First-principles data

Q: What does SCAN+rVV10 give for CGe2Pb2Sn3 [R3m]?
A: The N(E) within ~0.4 eV of EF is 0.240 states/eV per atom.

Q: What does DFT (PBEsol) give for a neutral W-site vacancy (site 2 of 3) in Nb11W5 [Pm-3m] (calculated in a cell of 32 atoms)?
A: The N(E) within ~0.4 eV of EF is 1.026 states/eV per atom.

Q: What does SCAN+rVV10 give for P at the S position (site 1 of 3) in MoReS3Te [Pm] (16.7% P-doped)?
A: The N(E) within ~0.4 eV of EF is 0.392 states/eV per atom.

Q: What does PBEsol+SOC give for CoFe14Ni [I4/mmm]?
A: The N(E) within ~0.4 eV of EF is 0.945 states/eV per atom, the max. atomic spin moment ms is 2.411 μ_B and the largest magnitude of the atomic orbital moment μL is 0.073 μ_B.

Q: What does HSE06 hybrid DFT give for Al2CuPtRu2 [Cmmm]?
A: The N(E) within ~0.4 eV of EF is 0.506 states/eV per atom.

Task: estimate the r2SCAN meta-GGA result for AuCuRh2Ta2 [P4mm] (m/n superlattice, m = 2, n = 2).
Answer: N(E) within ~0.4 eV of EF 0.550 states/eV per atom

Task: estimate the r2SCAN-L result for a neutral Sc-site vacancy (next to 2 C, 2 N and 2 O) in CNO2Sc4 [I4/mmm] (calculated in a cell of 40 atoms).
Answer: N(E) within ~0.4 eV of EF 0.163 states/eV per atom

Task: estimate the SG4 result for PtAuGa2 [P-3m1].
Answer: N(E) within ~0.4 eV of EF 0.358 states/eV per atom

Q: What does r2SCAN+D3(BJ)-ATM give for neutral Pd on the Sn site (site 2 of 2) in Pd12Sn3Ti [P4/mmm] (calculated in a cell of 32 atoms)?
A: The N(E) within ~0.4 eV of EF is 0.538 states/eV per atom.

Task: estimate the DFT (PBEsol) result for a neutral Au-site vacancy in AuSr2Zn3 [Fmmm] (calculated in a cell of 36 atoms).
Answer: N(E) within ~0.4 eV of EF 0.620 states/eV per atom

Q: What does AM05 give for CdMgSc8Zr2 [I4/mmm] (+0.8% (110) biaxial strain)?
A: The N(E) within ~0.4 eV of EF is 1.476 states/eV per atom.

Q: What does rev-vdW-DF2 give for a neutral As interstitial in AsLa8S3Te4 [R-3m] (calculated in a cell of 32 atoms)?
A: The N(E) within ~0.4 eV of EF is 0.408 states/eV per atom.

Q: What does DFT (PBEsol) give for BGe2Mn6 [P-62m]?
A: The N(E) within ~0.4 eV of EF is 0.878 states/eV per atom, the near-EF spin polarization is 46.48 % and the max. atomic spin moment ms is 2.235 μ_B.

Task: estimate the r2SCAN meta-GGA result for Cl at the C position (site 2 of 3) in C3N5Nb8 [Amm2] (1 out of 6).
Answer: N(E) within ~0.4 eV of EF 0.331 states/eV per atom

Task: estimate the HSE06 hybrid DFT result for AuMg2 [Pnma].
Answer: N(E) within ~0.4 eV of EF 0.288 states/eV per atom

Task: estimate the SOGGA11 result for Cu3MoTi4 [P4/mmm].
Answer: N(E) within ~0.4 eV of EF 1.143 states/eV per atom, near-EF spin polarization 3.30 % and max. atomic spin moment ms 0.491 μ_B

Q: What does v2-sregTM give for Pt at the Fe position (next to 12 Ni) in Fe3MnNi8 [F222] (1 out of 9)?
A: The N(E) within ~0.4 eV of EF is 0.889 states/eV per atom, the near-EF spin polarization is -53.93 %, the total spin magnetic moment of the cell is 48.67 μ_B and the max. atomic spin moment ms is 3.296 μ_B.

Task: estimate the WC result for Co2AgCu [R-3m] (spins up-up-down-down).
Answer: N(E) within ~0.4 eV of EF 1.420 states/eV per atom and max. atomic spin moment ms 1.484 μ_B

Q: What does DFT (PBEsol) give for Al2NiSc [Cmcm]?
A: The N(E) within ~0.4 eV of EF is 0.450 states/eV per atom.

Task: estimate the LAK result for ordered Zn0.25Hg0.75P2 [C2/m].
Answer: N(E) within ~0.4 eV of EF 0.137 states/eV per atom

Task: estimate the BLYP result for Ag at the Cu position in CuO [P4_2/mmc] (1 out of 16).
Answer: N(E) within ~0.4 eV of EF 0.538 states/eV per atom

Q: What does r2SCAN meta-GGA give for HfTiCo2B6 [C2/m] (2 + 2 superlattice)?
A: The N(E) within ~0.4 eV of EF is 0.229 states/eV per atom.

Task: estimate the DFT-LDA result for RhS2Te [C2/m].
Answer: N(E) within ~0.4 eV of EF 0.333 states/eV per atom

Task: estimate the r2SCAN meta-GGA result for In5Se6Sn [P-1] (near pair).
Answer: N(E) within ~0.4 eV of EF 0.083 states/eV per atom

Q: What does WC give for Ta2CrCo3 [R-3m]?
A: The N(E) within ~0.4 eV of EF is 1.258 states/eV per atom.

Q: What does DFT (PBEsol) give for Ag2AlZn5 [Pbam] (+3% (010) biaxial strain)?
A: The N(E) within ~0.4 eV of EF is 0.293 states/eV per atom and the average in-plane stress (tensile positive) is 3.620 GPa.

Task: estimate the HSE06+D3(BJ) result for SSe7Sn3Ti [Pm] (-1.6% (001) biaxial strain).
Answer: N(E) within ~0.4 eV of EF 0.175 states/eV per atom

Q: What does HSE06 hybrid DFT give for BaCuGa3 [I4mm]?
A: The N(E) within ~0.4 eV of EF is 0.359 states/eV per atom.

Q: What does DFT (PBEsol) give for Fe5Pt4Ni7 [Pmmm]?
A: The N(E) within ~0.4 eV of EF is 0.903 states/eV per atom, the near-EF spin polarization is -46.11 % and the max. atomic spin moment ms is 3.017 μ_B.

Task: estimate the OFR2 result for La2MgPb [Fm-3m] (remark: doubtful: the average over energy may be far from the value at the Fermi level itself, and can even change the other way).
Answer: N(E) within ~0.4 eV of EF 0.895 states/eV per atom

Q: What does DFT (PBEsol) give for Ag3Fe3Mn2Pt4 [P2/m]?
A: The N(E) within ~0.4 eV of EF is 0.976 states/eV per atom, the near-EF spin polarization is -16.60 % and the max. atomic spin moment ms is 3.554 μ_B.

Task: estimate the r2SCAN+SOC result for a neutral Ar interstitial in Sr3Ag8Sn [Cm] (36-atom cell).
Answer: N(E) within ~0.4 eV of EF 0.382 states/eV per atom